Calculated properties

| compound | symmetry | experiment | functional | remark | B0 [GPa] |
|---|---|---|---|---|---|
| trigonal Zr₃C₂N | P3̄m1 | - | r²SCAN | - | 240 |
| monoclinic Hf₄Co₃Au | Pm | - | SevenNet-l3i5 (machine-learned potential) | - | 128 |
| TiRh2Ni | P4/mmm | - | PBEsol | - | 244 |
| cubic Au₂CuGa | Fm3̄m | - | r²SCAN | - | 143 |
| monoclinic La₂ZnPdO₆ | P2₁/c | - | r²SCAN | - | 160 |
| hexagonal Y₃Pt₂Ni₃ | P6̄2m | - | SevenNet-0 (machine-learned potential) | - | 121 |
| Ti3In2Ga | Cmmm | - | r²SCAN | - | 100 |
| tetragonal CoZn₃Te₄ | P4̄2m | - | PET-OMat-S (machine-learned potential) | - | 45 |
| hexagonal Ag₆InSn | P6̄m2 | - | PET-OMAD-S (machine-learned potential) | - | 92 |
| triclinic C₁₂H₃₄Gd₂N₂O₂₆P₄ | P1̄ | - | r2SCAN+rVV10 | - | 32 |
| tetragonal Bi₂O₂Se | I4/mmm | - | r²SCAN | - | 87 |
| hexagonal Y₅Bi₃ | P6₃/mcm | - | r2SCAN+rVV10 | - | 64 |
| hexagonal RbBaCO₃F | P6̄m2 | - | PBEsol | doubtful: the cell is unstable against strain in DFT | 41 |
| tetragonal Hf₂TiRh₉ | P4/mmm | - | r²SCAN | - | 243 |
| tetragonal CaCo₂GeSi | I4mm | - | r²SCAN | - | 112 |
| monoclinic Zr₃PTe₃ | P2₁/m | - | r2SCAN+rVV10 | - | 62 |
| TiSnPtS6 | P3m1 | - | HSE06+D3(BJ) | - | 52 |
| MnPt12Sn3 | P4/mmm | - | r²SCAN | - | 222 |
| cubic Fr₂PdH₆ | Fm3̄m | - | PET-MAD-S 1.6 (machine-learned potential) | - | 9 |
| HfZrNiRh | F-43m | - | r²SCAN | - | 165 |
| orthorhombic WO₃ | Pmn2₁ | WO3 (P21/c): bulk modulus 27 GPa | r²SCAN | - | 130 |
| tetragonal Cs₂IrCl₂Br₄ | I4/mmm | - | SevenNet-0 (machine-learned potential) | - | 10 |
| orthorhombic TaMoB₄ | Immm | - | r²SCAN | - | 316 |
| orthorhombic Zr₃CuO | Cmcm | - | r²SCAN | - | 150 |
| tetragonal MgNbPd₆ | P4/mmm | - | r²SCAN | - | 176 |
| tetragonal Mn₂FeCo₂ | I4/mmm | - | r²SCAN | - | 153 |
| orthorhombic Ba₄Pt₃Cu | Pmm2 | - | r²SCAN | - | 38 |
| MnRh2Sn | I4/mmm | - | SevenNet-0 (machine-learned potential) | - | 166 |
| orthorhombic PbCd₃Se₂Te₂ | Amm2 | - | PBEsol | - | 39 |
| tetragonal Fe₂AlGe | P4/mmm | - | PET-OMat-S (machine-learned potential) | - | 176 |
| monoclinic Hf₂Bi₃Sb₃ | Cm | - | HSE06 | - | 74 |
| tetragonal BaPdAlSi₂ | I4̄m2 | - | r²SCAN | - | 82 |